DFT results

Formula; Symmetry; System; Method; Remark; Net moment [μB per atom]; measured
Na2K2F5; C2/m, #12; -; r2SCAN meta-GGA; -; 0.11; -
PtVO4; P21/m; -; r2SCAN+U; the magnetic order is undecided; 0.00; -
NiDyGe2; Immm, #71; -; r2SCAN meta-GGA; 4f moments left out; 0.00; -
Li4Ca3P4; Immm; -; r2SCAN meta-GGA; -; 0.00; -
RuSrO3; I4/mcm, #140; uniaxially strained by -2% along [001]; AM05; -; 0.29; unstrained RuSrO3 (Pnma): saturation moment per atom 0.32 μB
MoMn2N; P-6m2, #187; -; DFT-LDA; -; 0.07; -
ReRu6Ga5; Cmmm; -; r2SCAN meta-GGA; -; 0.00; -
In2SrP2; R-3m, #166; -; HSE06+D3; -; 0.00; -
Y2Mn12P7; P-6; -; r2SCAN meta-GGA; -; 0.00; -
TaB2; P63/mmc, #194; -; r2SCAN meta-GGA; the magnetic order is undecided; 0.22; -
LaCa5; P-6m2, #187; -; r2SCAN meta-GGA; -; 0.00; -
NiCo3; P-6m2, #187; -; AM05; -; 1.33; -
ScNi2Na3O6; C2/m, #12; -; r2SCAN+U; -; 0.00; -
Sc2Ti2O7; C2/m; -; r2SCAN+D4; -; 0.00; -
B2 FeTi; -; -; GGA-PBE; -; 0.00; -
Bi2Sn2SrAs2; R-3m, #166; -; r2SCAN meta-GGA; -; 0.00; -